DFT results

Within DFT-PBEsol, Nb3N4 in Amm2 is found to have a resistivity at 300 K of a square wire 8 nm wide of 47.6 μΩ cm.